Calculated properties

Within r2SCAN, In2B3P3As2 [R3m] is found to have a unit cell volume (hexagonal axes) of 525.1 Å³, a number of formula units Z of 3 and a volume per atom of 17.50 Å³.
HfWRuC [P-6m2] was studied in r2SCAN, where its unit cell volume (8 atoms) equals 110.3 Å³ and its volume per atom equals 13.78 Å³.
Ge4OF6 [R3] was studied in r²SCAN+rVV10, where its unit cell volume (hexagonal axes) equals 639.3 Å³, its number of atoms in the cell equals 33 and its volume per atom equals 19.37 Å³.
Within r²SCAN+U+rVV10, Li4MnI6F [F-43m] is found to have a unit cell volume (Z = 4) of 1532 Å³.
Within PET-MAD-S 1.6 (machine-learned potential), Ge8SSe3Te4 [R-3m] is found to have a unit cell volume (hexagonal axes) of 1163 Å³ and a number of atoms in the cell of 48.
t-ZrO2 was studied in r2SCAN, where its unit cell volume (6 atoms) equals 67.80 Å³.
Within PBE, CaSnS3 [P4mm] is found to have a unit cell volume (Z = 1) of 135.4 Å³.
Within r2SCAN, URuSn [P-62m] is found to have a unit cell volume (Z = 3) of 187.7 Å³.
C14H14N4O4 [P-1] was studied in rVV10, where its unit cell volume (Z = 1) equals 331.7 Å³ and its volume per atom equals 9.213 Å³.
Within EAM (force field), W3Mo3Co7 [R3m] is found to have a unit cell volume (hexagonal axes, Z = 3) of 530.3 Å³ and a volume per atom of 13.60 Å³.
AgSbCl6 [R-3] was studied in r2SCAN, where its unit cell volume (hexagonal axes, Z = 3) equals 621.6 Å³ and its volume per atom equals 25.90 Å³.
Within PET-OMAD-S (machine-learned potential), Tl2BrI [P4/mmm] is found to have a unit cell volume of 152.6 Å³, a number of formula units Z of 1 and a volume per atom of 38.16 Å³.
Within PBE+U, Ni3Zn3CrO8 [C2/m] is found to have a unit cell volume of 309.9 Å³, a number of formula units Z of 2 and a volume per atom of 10.33 Å³.
Within PBE, Ni2Co21B6 [Fm-3m] is found to have a unit cell volume of 1128 Å³ and a number of formula units Z of 4.
Hf2AlN MAX phase [P63/mmc] was studied in PBEsol, where its unit cell volume (8 atoms) equals 123.3 Å³.
Within PBEsol, VMo2 [C2/m] is found to have a unit cell volume of 173.9 Å³ and a number of formula units Z of 4.
Within SevenNet-0 (machine-learned potential), Nb5IrRh4 [P4/mmm] is found to have a unit cell volume (10 atoms) of 161.3 Å³.
C5H13Cl3N2Zn [P21] was studied in rVV10, where its unit cell volume equals 514.1 Å³, its number of formula units Z equals 2 and its volume per atom equals 10.71 Å³.
Within r2SCAN, Cs4LuSc3O8 [P1] is found to have a unit cell volume of 344.0 Å³ and a number of atoms in the cell of 16.
tetragonal SrWO4 was studied in PBE, where its unit cell volume (24 atoms) equals 365.8 Å³.
Within r²SCAN+rVV10, C16H13NO5 [P-1] is found to have a unit cell volume of 642.6 Å³ and a number of formula units Z of 2.
Within r2SCAN, LaAuSb2 [P4/nmm] is found to have a unit cell volume (8 atoms) of 212.1 Å³ and a volume per atom of 26.51 Å³.
KLiCdS2 [I-4m2] was studied in HSE06, where its unit cell volume (Z = 2) equals 236.2 Å³.
Y4Ga2O [I4/mmm] was studied in HSE12, where its unit cell volume (14 atoms) equals 324.1 Å³.